Simulation summary

Formula & Symmetry & System & Theory & Remark & Result \\
\hline
potassium europium vanadium oxide (K3EuV2O8) & P2_1/m & (10-1) surface & r²SCAN & - & surface energy 0.4 J m⁻² \\
MgCN2 (magnesium cyanamide) & I-42d & - & r²SCAN & without LO-TO splitting & maximum zone-center phonon frequency (no LO-TO splitting) 2123 cm⁻¹ \\
bismuth ruthenium oxide (Bi4Ru2O11) & P-1 & at T = 300 K & r²SCAN & - & κL ∥ a (within one 100 nm grain) 1.5 W/mK; κL along b in a single 100 nm grain 1.9 W/mK; intragranular κ_lat along the c axis (grain size 100 nm) 1.3 W/mK \\
Mg2Pb3S3Se2 & R-3m & - & LDA (VWN)+SOC & - & me* 0.28 m_e \\
Ni-Au-Sn compound Ni2AuSn4 & R-3m & (01-12) surface, top layer Sn, then NiSn & r²SCAN & - & average surface stress (fxx + fyy)/2 (positive in tension) 0.9 N/m \\
Ba(PF6)2 (barium hexafluorophosphate) & P-4m2 & - & GW (G₀W₀@r2SCAN) & - & computed lowest direct bandgap 13.36 eV; QP renormalization factor Z_VBM 0.84; Z(CBM) 0.90; computed Eg (with SOC) 13.35 eV; computed minimum direct band gap with spin-orbit coupling 13.35 eV \\
C22H8F8 & P-1 & S on F's site, site 2i at 0.49 0.99 0.35, in the growth that favours it most & r2SCAN+rVV10 with HSE06 band edges & further charges may be stable & defect formation energy of the -1 charge state for EF at the valence band edge 2.36 eV \\
Al2Si2O5(OH)4 & Cc & - & r2SCAN+rVV10 & - & conduction-band mass along the layers 0.49 m_e; me* (DOS) 0.48 m_e; effective density of states at the conduction band edge at 300 K 8.4e+18 per cm³; energy difference between the first and second conduction bands 0.65 eV; effective mass (holes) 16 m_e; in-plane hole effective mass 12 m_e \\